DFT results

Task: estimate the LDA result for NaKRbP in P6_3mc, #186.
Answer: volume of the unit cell (Z = 2) 235.4 Å³

Q: What does PET-OMAD-S (machine-learned potential) give for YSc6N7 in R-3m, #166?
A: The unit cell volume (hexagonal axes) is 486.2 Å³, the number of formula units Z is 3 and the volume per atom is 11.58 Å³.

Q: What does HSE06 give for CuKTe in P6_3/mmc, #194?
A: The conventional cell volume (Z = 2) is 175.6 Å³.

Task: estimate the r2SCAN result for Ba2GeO4 (barium orthogermanate) in C2/m, #12.
Answer: cell volume (28 atoms) 481.0 Å³

Q: What does MACE-MPA-0 (machine-learned potential) give for GaRh2As in Pmc2_1, #26?
A: The unit cell volume is 126.6 Å³ and the number of atoms in the cell is 8.

Task: estimate the PET-OMat-S (machine-learned potential) result for L10 CuNi.
Answer: unit-cell volume 22.37 Å³, number of atoms in the cell 2 and volume per atom 11.19 Å³

Task: estimate the r2SCAN result for SnGe5N8 in Pm, #6.
Answer: volume of the unit cell 182.0 Å³ and number of formula units Z 1

Task: estimate the r2SCAN result for CsCl-type BeCu.
Answer: volume of the conventional unit cell (Z = 1) 19.10 Å³

Q: What does r2SCAN+rVV10 give for PbBiAs in P-3m1?
A: The cell volume V is 542.0 Å³ and the number of formula units Z is 6.

Task: estimate the PET-OMat-S (machine-learned potential) result for NbW in Imma, #74.
Answer: unit-cell volume 137.1 Å³ and number of formula units Z 4

Task: estimate the r2SCAN result for In2La6N in Fm-3m, #225.
Answer: unit cell volume (Z = 4) 1093 Å³ and volume per atom 30.35 Å³

Q: What does LDA give for Cr4OS3I4 in Pmm2, #25?
A: The volume of the conventional unit cell is 275.2 Å³ and the number of atoms in the cell is 12.

Task: estimate the WC result for β-silicon carbide.
Answer: cell volume V (Z = 4) 83.05 Å³

Q: What does r2SCAN give for InTlSr2Br5Cl in P1, #1?
A: The volume of the unit cell (Z = 1) is 382.4 Å³.

Q: What does EAM (force field) give for Co5Fe in Cmmm, #65?
A: The unit cell volume (Z = 2) is 134.6 Å³.

Q: What does PBEsol give for Hg2BeS3 in Imm2, #44?
A: The unit cell volume is 250.4 Å³ and the number of atoms in the cell is 12.